Calculated properties

r²SCAN+rVV10 run on a-Se-Si-S-Ge (20 at.% Si, 16 at.% S and 14 at.% Ge, balance Se) (remark: a learned potential made the glass) finished: harmonic heat capacity at 500 K = 0.395 J/g·K, harmonic heat capacity at 600 K = 0.400 J/g·K
r²SCAN+rVV10 run on a-Zr-Si-Hf-O (cation ratio Zr:Si:Hf = 49:35:16) (remark: a learned potential made the glass) finished: harmonic heat capacity at 500 K = 0.556 J/g·K, harmonic heat capacity at 600 K = 0.580 J/g·K
r²SCAN+rVV10 run on amorphous indium hafnium tin tungsten oxide (Hf/(In+Hf+Sn+W) = 0.27, Sn/(In+Hf+Sn+W) = 0.19, W/(In+Hf+Sn+W) = 0.07) (remark: a learned potential made the glass) finished: harmonic heat capacity at 500 K = 0.381 J/g·K, harmonic heat capacity at 600 K = 0.393 J/g·K
r²SCAN+rVV10 run on amorphous hafnium aluminum oxide (Hf0.8Al0.2O1.9) (remark: a learned potential made the glass) finished: harmonic heat capacity at 500 K = 0.358 J/g·K, harmonic heat capacity at 600 K = 0.371 J/g·K
r²SCAN+rVV10 run on a-SiAlON (27.7 at.% Si, 8.8 at.% Al, 53.4 at.% O and 10.2 at.% N) (remark: a learned potential made the glass) finished: harmonic heat capacity at 100 K = 0.237 J/g·K, harmonic heat capacity at 150 K = 0.394 J/g·K, harmonic heat capacity at 200 K = 0.528 J/g·K, harmonic heat capacity at 250 K = 0.642 J/g·K, harmonic heat capacity at 300 K = 0.738 J/g·K, harmonic heat capacity at 400 K = 0.881 J/g·K